First-principles data

According to r2SCAN with HSE06 band edges, a Zr-on-In substitution in wurtzite indium mononitride (in equilibrium with the host's decomposition products) (remark: further charges may be stable; Its formation energy is below zero at every Fermi level, so either the crystal takes up this defect in bulk, or a competing phase that would limit it isn't listed) has a formation energy with Fermi level in mid gap of -0.93 eV.
According to r2SCAN+rVV10 with HSE06 band edges, a native Ta interstitial in Ta₂PdS₆ (C2/m) (under the most favorable growth conditions for the defect) (remark: further charges may be stable) has a formation energy with Fermi level in mid gap of 1.85 eV.
At the r2SCAN with HSE06 band edges level, a Ga monovacancy in calcium gallium sulfide (CaGa₂S₄) (Fddd) (Wyckoff position 32h (0.09, 0.3, 0.25), at the chemical potential limit most favourable to the defect) (remark: further charges may be stable) shows a formation energy with Fermi level in mid gap of 1.92 eV.
According to r2SCAN with HSE06 band edges, As on P's site in HgP2 (Pna21) (site 4a at 0.01 0.73 0.15, in the growth that favours it most) (remark: further charges may be stable) has a formation energy with Fermi level in mid gap of 0.18 eV.
At the r2SCAN with HSE06 band edges level, an Al-on-Mg substitution in CuMgVO₄ (Cmcm) (under the most favorable growth conditions for the defect) (remark: further charges may be stable) shows a formation energy with Fermi level in mid gap of 1.01 eV.
At the r2SCAN with HSE06 band edges level, an O monovacancy in SrCuSbOSe₂ (P2₁/m) (under the most favorable growth conditions for the defect) (remark: further charges may be stable) shows a formation energy with Fermi level in mid gap of 1.48 eV.
According to r2SCAN with HSE06 band edges, a Ti-on-Ta substitution in BiTa₇O₁₉ (P-6c2) (Wyckoff position 12l (0.03, 0.33, 0.16), growth limit with the lowest defect formation energy) has a formation energy with Fermi level in mid gap of 0.46 eV.
At the r2SCAN with HSE06 band edges level, H in an interstitial position in FeAs₄ (C222₁) (under the most favorable growth conditions for the defect) shows a formation energy with Fermi level in mid gap of 1.29 eV.
At the r2SCAN+rVV10 with HSE06 band edges level, a S monovacancy in BiSbS₃ (Pnma) (4c site (0.32, 0.25, 0.21), most favorable growth conditions for this defect) (remark: further charges may be stable) shows a formation energy with Fermi level in mid gap of 0.86 eV.
According to r2SCAN+rVV10 with HSE06 band edges, a Br-on-Cl substitution in C₇H₆Cl₂N₄ (P2₁/c) (Wyckoff position 4e at (0.21, 0.54, 0.84), chemical potentials fixed by the host's decomposition products) has a formation energy with Fermi level in mid gap of 1.27 eV.
At the r2SCAN+rVV10 with HSE06 band edges level, a Se monovacancy in zincblende magnesium selenide (under the most favorable growth conditions for the defect) shows a formation energy with Fermi level in mid gap of 1.44 eV.
At the r2SCAN+rVV10 with HSE06 band edges level, a Tb-on-Mg substitution in Mg₄TeSe₃ (R3m) (3a site at x = 0, y = 0, z = 0.49, growth conditions giving the lowest defect formation energy) (remark: further charges may be stable) shows a formation energy with Fermi level in mid gap of 0.70 eV.